First-principles data

Calculations on Ag2K2F5 [C2/m] with r2SCAN meta-GGA yield a distance to the convex hull of 31 meV atom⁻¹, a cohesive energy of 3.34 eV atom⁻¹, a DOS at E_F of 0.13 per eV per atom, a bare electronic specific heat coefficient γ of 2.79 mJ/(mol K²) and a D_calc of 4.06 g/cm^3.